DFT results

According to HSE06 hybrid DFT, CsLiAg₂Br₄ in I222 has a unit cell volume of 548.4 Å³ and a number of atoms in the cell of 16.
According to HSE06+D3, CuSbI in R3̄m has a volume of the unit cell (hexagonal axes) of 499.1 Å³ and a number of formula units Z of 6.
At the r²SCAN+rVV10 level, LiPS₄ in C2/m shows a unit-cell volume of 567.4 Å³, a number of atoms in the cell of 24 and a volume per atom of 23.64 Å³.
At the r²SCAN+SOC level, Hf₂ZrN in Immm shows a unit cell volume (8 atoms) of 141.1 Å³.
According to HSE06 hybrid DFT, In2AlAsSb2 in I-4m2 has a unit cell volume (Z = 2) of 370.3 Å³ and a volume per atom of 30.86 Å³.
At the r2SCAN meta-GGA level, Mg₃B₂O₂ in R3̄m shows a cell volume V (hexagonal axes) of 199.3 Å³, a number of formula units Z of 3 and a volume per atom of 9.490 Å³.
At the r2SCAN meta-GGA level, K₂Zr(PO₄)₂ in P3̄ shows a unit cell volume (13 atoms) of 209.7 Å³ and a volume per atom of 16.13 Å³.
At the DFT-LDA level, PbSiCSn in P3m1 shows a volume of the conventional unit cell (12 atoms) of 234.6 Å³ and a volume per atom of 19.55 Å³.
At the GGA-PBEsol level, IrTa₂Ge₂ in C2/m shows a cell volume V of 321.6 Å³ and a number of formula units Z of 4.
According to r²SCAN+rVV10, orthorhombic Bi₂SiO₅ in Cmc2₁ has a volume of the conventional unit cell (32 atoms) of 438.4 Å³.
At the SevenNet-0 (machine-learned potential) level, Au in Fm3̄m shows a cell volume of 72.58 Å³ and a number of atoms in the cell of 4.
At the r2SCAN meta-GGA level, RbInMo₂O₈ in R3̄ shows a cell volume (hexagonal axes, Z = 3) of 603.0 Å³.
At the r2SCAN meta-GGA level, Cs₂CdV₂O₆Cl₂ in Cm shows a cell volume V of 550.4 Å³, a number of atoms in the cell of 26 and a volume per atom of 21.17 Å³.
According to GGA-PBEsol, Ru₃Ir₂NiAl₂ in P4/mmm has a unit-cell volume of 104.8 Å³, a number of atoms in the cell of 8 and a volume per atom of 13.11 Å³.
According to GGA-PBEsol, RbInS₂ in C2/c has a cell volume of 1878 Å³ and a number of formula units Z of 16.
At the r2SCAN meta-GGA level, Cu₂GeS₂Te in Cm shows a conventional cell volume of 250.3 Å³, a number of formula units Z of 2 and a volume per atom of 20.86 Å³.
At the r2SCAN meta-GGA level, Y2PtAs2 in P63mc shows a volume of the conventional unit cell of 222.2 Å³, a number of formula units Z of 2 and a volume per atom of 22.22 Å³.
According to r²SCAN0, Hf7NbO16 in P1 has a unit cell volume of 272.9 Å³ and a number of atoms in the cell of 24.
At the r²SCAN+D3(BJ) level, CsTiO6I in P312 shows a cell volume of 155.6 Å³ and a number of atoms in the cell of 9.
At the r2SCAN meta-GGA level, W4ReP5 in P-6m2 shows a cell volume of 143.6 Å³ and a number of formula units Z of 1.
At the LAK level, Ag2MoI4O14 in C2/c shows a unit-cell volume of 1299 Å³ and a number of formula units Z of 4.
At the MACE-MPA-0 (machine-learned potential) level, Pb₂NbZrO₆ in P4/mmm shows a volume of the conventional unit cell (Z = 1) of 143.8 Å³ and a volume per atom of 14.38 Å³.
At the r2SCAN meta-GGA level, HfZrO₄ in P1̄ shows a cell volume V (36 atoms) of 445.0 Å³ and a volume per atom of 12.36 Å³.
According to PW91, MoAg in Pmma has a unit cell volume of 66.32 Å³, a number of atoms in the cell of 4 and a volume per atom of 16.58 Å³.
At the GGA-PBEsol level, Hf4AgCu in C2/m shows a volume of the unit cell (12 atoms) of 229.2 Å³.
At the r2SCAN meta-GGA level, HgZnSe₂ in Cm shows a volume of the unit cell (16 atoms) of 413.9 Å³.
According to r2SCAN meta-GGA, EuPdZn in Pnma has a unit cell volume (Z = 4) of 251.4 Å³.
According to GGA-PBE, LiErSe₂ in R3̄m has a conventional cell volume (hexagonal axes, Z = 3) of 277.0 Å³.
According to HSE06 hybrid DFT, V₂Zn₅Pt in C222 has a cell volume V of 237.6 Å³, a number of formula units Z of 2 and a volume per atom of 14.85 Å³.
According to r²SCAN+U, SrCaCoO₄ in P1̄ has a conventional cell volume of 205.8 Å³, a number of formula units Z of 2 and a volume per atom of 14.70 Å³.
According to r2SCAN meta-GGA, LuC in Fm3̄m has a unit cell volume of 117.3 Å³ and a number of formula units Z of 4.
At the mBEEF level, HfPt₆Si₄ in P6̄m2 shows a conventional cell volume (11 atoms) of 162.2 Å³.